[r2SCAN] AgGa4 (Imma, No. 74): calculated density = 7.27 g/cm^3
[r2SCAN] Ni5S2Sb (I4/mmm, No. 139): calculated density = 6.71 g/cm^3, decomposition energy ΔEd (compound minus competing phases) = 40 meV/atom, cohesive energy per atom = 4.26 eV per atom, DOS(EF) = 0.62 per eV per atom